First-principles data

Sc₃Tc [#194]
functional: DFT-r2SCAN
unit cell volume: 159.6 Å³
number of formula units Z: 2
volume per atom: 19.95 Å³

VCoAs [#216]
functional: DFT-r2SCAN
volume of the conventional unit cell (Z = 4): 166.9 Å³
volume per atom: 13.91 Å³

AlPb [#12]
functional: EAM (force field)
volume of the conventional unit cell (Z = 4): 196.2 Å³

CdSnO₃ [#155]
functional: MACE-MPA-0 (machine-learned potential)
volume of the unit cell (hexagonal axes): 401.1 Å³
number of formula units Z: 6

Ba₂Sc₂O₅ [#12]
functional: MACE-MPA-0 (machine-learned potential)
cell volume V (18 atoms): 309.0 Å³
volume per atom: 17.17 Å³

LaAg₈Te₆ [#148]
functional: r2SCAN+rVV10
conventional cell volume (hexagonal axes, Z = 3): 1179 Å³

TlAuCl₂ [#166]
functional: r2SCAN+rVV10
cell volume V (hexagonal axes): 378.1 Å³
number of formula units Z: 3
volume per atom: 31.51 Å³

K₉Au [#176]
functional: DFT-r2SCAN
unit-cell volume (20 atoms): 1443 Å³

Ni21Cd5In9Sb7 [P-6]
functional: DFT-r2SCAN
conventional cell volume: 712.3 Å³
number of formula units Z: 1

SrAu2SiTe3Se [P1]
functional: PET-OMat-S (machine-learned potential)
cell volume V (8 atoms): 256.8 Å³
volume per atom: 32.10 Å³

InGaS₂ [#187]
functional: vdW-DF-cx
unit cell volume: 191.5 Å³
number of formula units Z: 2

PbZn₃TeSe₃ [#6]
functional: DFT-HSE06
volume of the conventional unit cell (8 atoms): 219.4 Å³
volume per atom: 27.43 Å³

HfO₂ [#152]
functional: AM05+U
volume of the unit cell (Z = 3): 219.0 Å³

BeSnP₂ [#122]
functional: r2SCAN+rVV10
volume of the conventional unit cell: 315.4 Å³
number of formula units Z: 4

GaAl₅As₆ [#25]
functional: SevenNet-0 (machine-learned potential)
volume of the conventional unit cell: 282.6 Å³
number of atoms in the cell: 12
volume per atom: 23.55 Å³

orthorhombic YNiO₃
functional: DFT-r2SCAN
conventional cell volume: 210.0 Å³
number of formula units Z: 4

Ti₄NbMoNi₂ [#123]
functional: DFT-HSE06
cell volume (8 atoms): 119.1 Å³
volume per atom: 14.89 Å³

Ag₃ClBr₂ [#164]
functional: RPBE
volume of the unit cell (6 atoms): 156.4 Å³

VSn2Se6 [R-3]
functional: rVV10
remark: not the ground state; doubtful
cell volume V (hexagonal axes, Z = 3): 673.4 Å³

HfNb₆C₂N₅ [#44]
functional: SevenNet-0 (machine-learned potential)
conventional cell volume: 317.2 Å³
number of formula units Z: 2

Ge3Bi2SeTe5 [R3m]
functional: r2SCAN+rVV10
cell volume V (hexagonal axes): 975.5 Å³
number of atoms in the cell: 33

Li₃In [#225]
functional: DFT-PBE
unit cell volume: 294.4 Å³
number of formula units Z: 4

K₄Ge(P₂S₆)₂ [#15]
functional: PBE0
unit cell volume (Z = 4): 2376 Å³
volume per atom: 28.29 Å³

B₂NP [#156]
functional: PET-OMAD-S (machine-learned potential)
volume of the conventional unit cell: 34.71 Å³
number of atoms in the cell: 4
volume per atom: 8.678 Å³